Calculations on Y2CoPt (space group Amm2) with r²SCAN yield an asymmetry parameter η of the Co EFG tensor of 0.46.
With r²SCAN+U+rVV10, we obtain for MoMnO4 (space group I-4) an asymmetry parameter η of the O EFG tensor of 0.01, a modulus of the oxygen nuclear quadrupole coupling e²Qq/h of 2.27 MHz and a highest-frequency O NQR line of 0.680 MHz.
Calculations on BiLi2RbI6 (space group R-3) with r²SCAN+rVV10 yield an asymmetry parameter η of the Bi EFG tensor of 0.00, a modulus of the bismuth nuclear quadrupole coupling e²Qq/h of 9.75 MHz, a highest-frequency Bi NQR line of 1.63 MHz, a principal component of the electric field gradient at the iodine site of 31.2 ×10²¹ V/m², an asymmetry parameter η of the I EFG tensor of 0.09 and a modulus of the iodine nuclear quadrupole coupling e²Qq/h of 520 MHz.
Calculations on AuNiHf (space group I4mm) with r²SCAN yield an asymmetry parameter η of the Hf EFG tensor of 0.00, a principal component of the electric field gradient at the nickel site of -3.37 ×10²¹ V/m² and an asymmetry parameter η of the Ni EFG tensor of 0.00.
With r²SCAN+U, we obtain for Fe2Cu3CaSb2O12 (space group Pn-3) an asymmetry parameter η of the O EFG tensor of 0.86, a modulus of the oxygen nuclear quadrupole coupling e²Qq/h of 4.95 MHz and a highest-frequency O NQR line of 1.34 MHz.
With r²SCAN, we obtain for ZnCuCa2 (space group P4/mmm) an asymmetry parameter η of the Zn EFG tensor of 0.00, a modulus of the zinc nuclear quadrupole coupling e²Qq/h of 0.814 MHz and a highest-frequency Zn NQR line of 0.244 MHz.
With r²SCAN, we obtain for PtLaGeSi2 (space group I4mm) an asymmetry parameter η of the La EFG tensor of 0.00, a principal component of the electric field gradient at the germanium site of -3.77 ×10²¹ V/m² and an asymmetry parameter η of the Ge EFG tensor of 0.00.
With r²SCAN, we obtain for HfPt3Al (space group C2/m) an asymmetry parameter η of the Hf EFG tensor of 0.90, a highest-frequency Hf NQR line of 91.9 MHz, a principal component of the electric field gradient at the aluminum site of 0.75 ×10²¹ V/m² and an asymmetry parameter η of the Al EFG tensor of 0.49.
With r²SCAN, we obtain for Au4Pd5Mo (space group P4/mmm) an asymmetry parameter η of the Mo EFG tensor of 0.00 and a highest-frequency Mo NQR line of 0.316 MHz.
Calculations on Ir2TaIn (space group P4/mmm) with r²SCAN yield an asymmetry parameter η of the Ta EFG tensor of 0.00, a principal component of the electric field gradient at the indium site of -2.74 ×10²¹ V/m² and an asymmetry parameter η of the In EFG tensor of 0.00.
With r²SCAN, we obtain for Zn6Pt3La2 (space group P-62m) an asymmetry parameter η of the La EFG tensor of 0.00.
With r²SCAN, we obtain for RhMgSrGe2 (space group I-4m2) an asymmetry parameter η of the Rh EFG tensor of 0.00, a principal component of the electric field gradient at the germanium site of 7.51 ×10²¹ V/m², an asymmetry parameter η of the Ge EFG tensor of 0.70, a modulus of the germanium nuclear quadrupole coupling e²Qq/h of 35.6 MHz and a highest-frequency Ge NQR line of 5.69 MHz.